Calculated properties

When trigonal Pb2MnI6 (No. 162) is calculated with r2SCAN+U+rVV10, the hole mass (in the ab plane) is 0.77 m_e and the hole mass (along c) is 1.2 m_e.
When monoclinic K2LaSbTe4 (No. 10) is calculated with r2SCAN+rVV10, the hole mass (at 3° from a) is 0.40 m_e, the hole mass (along b) is 1.4 m_e and the hole mass (at 3° from the normal to the ab plane) is 4.3 m_e.
When K2NaInSb2 (Cmce) is calculated with r2SCAN+rVV10, the hole mass (along c) is 0.47 m_e, the hole mass (along a) is 0.62 m_e and the hole mass (along b) is 48 m_e.
When rhombohedral MnTiS3 (No. 148) is calculated with DFT-r2SCAN, the hole mass (in the ab plane) is 1.9 m_e and the hole mass (along c) is 1.1 m_e.
We ran DFT-r2SCAN on Ba2TiNbS6 (R-3m) and found that its hole mass (in the ab plane) is 1.1 m_e and its hole mass (along c) is 6.4 m_e.
When monoclinic Na2Te2O5 (No. 15) is calculated with DFT-r2SCAN, the hole mass (along c) is 0.93 m_e and the hole mass (along b) is 0.98 m_e.
We ran r2SCAN+rVV10 on orthorhombic TlPdUSe3 (No. 63) and found that its hole mass (along a) is 1.6 m_e, its hole mass (along b) is 2.6 m_e and its hole mass (along c) is 3.9 m_e.
When orthorhombic CsSnMoF6 (No. 74) is calculated with r2SCAN+U, the hole mass (along a) is 0.94 m_e, the hole mass (along c) is 2.4 m_e and the hole mass (along b) is 3.9 m_e.
We ran r2SCAN+rVV10 on orthorhombic Tl2InAt3 (No. 71) and found that its hole mass (along b) is 0.25 m_e, its hole mass (along c) is 0.37 m_e and its hole mass (along a) is 0.41 m_e.
We ran DFT-r2SCAN on tetragonal Ce4NpO10 (No. 139) and found that its hole mass (in the ab plane) is 4.3 m_e.
We ran DFT-r2SCAN on orthorhombic Na2MgF4 (No. 55) and found that its hole mass (along b) is 5.8 m_e, its hole mass (along c) is 8.0 m_e and its hole mass (along a) is 8.9 m_e.
We ran r2SCAN+rVV10 on monoclinic CuUCl6 (No. 8) and found that its hole mass (along a) is 33 m_e and its hole mass (along b) is 42 m_e.
When trigonal LiCaPO4 (No. 159) is calculated with DFT-r2SCAN, the hole mass (in the ab plane) is 2.9 m_e.
When MgCd2S3 (Imm2) is calculated with DFT-r2SCAN, the hole mass (along a) is 0.49 m_e, the hole mass (along c) is 1.3 m_e and the hole mass (along b) is 3.4 m_e.
We ran DFT-r2SCAN on LaYCu2O2Se2 (P4mm) and found that its hole mass (in the ab plane) is 0.64 m_e and its hole mass (along c) is 3.0 m_e.
When orthorhombic Ac3NpO7 (No. 63) is calculated with DFT-r2SCAN, the hole mass (along c) is 4.1 m_e, the hole mass (along b) is 5.9 m_e and the hole mass (along a) is 8.4 m_e.
When Rb3Bi3US8 (R-3m) is calculated with r2SCAN+rVV10, the hole mass (in the ab plane) is 13 m_e.
We ran DFT-r2SCAN on tetragonal DyBi2O4Cl (No. 123) and found that its hole mass (in the ab plane) is 0.97 m_e and its hole mass (along c) is 1.4 m_e.
When trigonal CsNdGeI6 (No. 149) is calculated with r2SCAN+rVV10, the hole mass (in the ab plane) is 3.6 m_e and the hole mass (along c) is 5.9 m_e.
When orthorhombic C4H4Br2O2 (No. 61) is calculated with r2SCAN+rVV10, the hole mass (along a) is 4.7 m_e, the hole mass (along b) is 4.9 m_e and the hole mass (along c) is 8.2 m_e.
When tetragonal CuMnTaO6 (No. 102) is calculated with r2SCAN+U, the hole mass (in the ab plane) is 1.8 m_e and the hole mass (along c) is 2.0 m_e.
We ran r2SCAN+rVV10 on monoclinic RbCuRhCl6 (No. 5) and found that its hole mass (at 23° from [10−1]) is 7.8 m_e, its hole mass (along b) is 10 m_e and its hole mass (at 15° from [101]) is 23 m_e.
When monoclinic SrGeO3 (No. 14) is calculated with DFT-r2SCAN, the hole mass (at 5° from the normal to the ab plane) is 10 m_e, the hole mass (along b) is 11 m_e and the hole mass (at 5° from a) is 13 m_e.
We ran r2SCAN+rVV10 on monoclinic MnIrO6 (No. 5) and found that its hole mass (at 10° from a) is 3.2 m_e, its hole mass (along b) is 4.8 m_e and its hole mass (at 10° from the normal to the ab plane) is 9.0 m_e.